Calculated properties

With r2SCAN, we obtain for CoNi2Pd (R3m) a formation energy relative to the convex hull of 87 meV/atom, a cohesive energy of 4.47 eV atom⁻¹, a N(EF) of 1.01 per eV per atom, a γ_bare of 9.48 mJ/(mol K²) and a density ρ of 9.90 g/cm^3.
Calculations on MoRu2 (C2/m) with r2SCAN yield a formation energy relative to the convex hull of 53 meV/atom, a cohesive energy of 6.07 eV atom⁻¹, a N(EF) of 0.75 per eV per atom, a γ_bare of 5.31 mJ/(mol K²) and a density ρ of 11.62 g/cm^3.
Calculations on LaAuZnAs₂ (P3m1) with r2SCAN yield a formation energy relative to the convex hull of 42 meV/atom, a cohesive energy of 3.73 eV atom⁻¹, a N(EF) of 0.03 per eV per atom, a γ_bare of 0.35 mJ/(mol K²), a density ρ of 8.03 g/cm^3 and a formation energy per atom including spin-orbit coupling of -0.816 eV atom⁻¹.
With r2SCAN, we obtain for MnTi₂Se₂S₂ (C2/m) a formation energy relative to the convex hull of 8 meV/atom, a cohesive energy of 4.74 eV atom⁻¹, a N(EF) of 0.23 per eV per atom, a γ_bare of 3.71 mJ/(mol K²) and a density ρ of 4.56 g/cm^3.
With r2SCAN, we obtain for NiRhZn₄ (C2/m) a formation energy relative to the convex hull of 72 meV/atom, a cohesive energy of 2.93 eV atom⁻¹, a N(EF) of 0.32 per eV per atom, a γ_bare of 4.50 mJ/(mol K²) and a density ρ of 9.08 g/cm^3.
Calculations on CoMnTe₂ (P4̄m2) with r²SCAN+rVV10 yield a formation energy relative to the convex hull of 117 meV/atom, a cohesive energy of 3.60 eV atom⁻¹, a N(EF) of 0.34 per eV per atom, a γ_bare of 3.24 mJ/(mol K²), a density ρ of 6.04 g/cm^3 and a formation energy per atom including spin-orbit coupling of -0.233 eV atom⁻¹.
Calculations on TiNbMo (I4mm) with r2SCAN yield a formation energy relative to the convex hull of 39 meV/atom, a cohesive energy of 5.64 eV atom⁻¹, a N(EF) of 1.35 per eV per atom, a γ_bare of 9.54 mJ/(mol K²) and a density ρ of 7.84 g/cm^3.
With r2SCAN, we obtain for Ni₂ZnAl₂ (P3̄m1) a formation energy relative to the convex hull of 99 meV/atom, a cohesive energy of 4.04 eV atom⁻¹, a N(EF) of 0.38 per eV per atom, a γ_bare of 4.55 mJ/(mol K²) and a density ρ of 5.82 g/cm^3.
Calculations on Hf₃Zr₃GaBi₂ (P6̄2m) with r2SCAN yield a formation energy relative to the convex hull of 0.0 meV/atom, a cohesive energy of 5.32 eV atom⁻¹, a N(EF) of 0.32 per eV per atom, a γ_bare of 6.75 mJ/(mol K²), a density ρ of 10.7 g/cm^3 and a formation energy per atom including spin-orbit coupling of -0.460 eV atom⁻¹.
With r2SCAN, we obtain for Rb2Au3Tl (Pmma) a formation energy relative to the convex hull of 0.0 meV/atom, a cohesive energy of 2.64 eV atom⁻¹, a N(EF) of 0.09 per eV per atom, a γ_bare of 1.32 mJ/(mol K²), a density ρ of 9.00 g/cm^3 and a formation energy per atom including spin-orbit coupling of -0.320 eV atom⁻¹.
Experiment gives WN (phase not stated) a density of 15940 kg/m³. Experiment gives WN (δ, WC-type, P-6m2) a formation enthalpy of -24.5 kJ/mol (298 K). With r2SCAN, we obtain for NbO-type tungsten mononitride (WN) a formation energy relative to the convex hull of 0.0 meV/atom, a cohesive energy of 6.86 eV atom⁻¹, a N(EF) of 0.26 per eV per atom, a γ_bare of 1.22 mJ/(mol K²), a density ρ of 14.29 g/cm^3 and a formation energy per atom including spin-orbit coupling of -0.457 eV atom⁻¹.
Calculations on CaPtGe (P2₁/c) with r2SCAN yield a formation energy relative to the convex hull of 7 meV/atom, a cohesive energy of 4.85 eV atom⁻¹, a N(EF) of 0.20 per eV per atom, a γ_bare of 1.44 mJ/(mol K²), a density ρ of 8.20 g/cm^3 and a formation energy per atom including spin-orbit coupling of -0.950 eV atom⁻¹.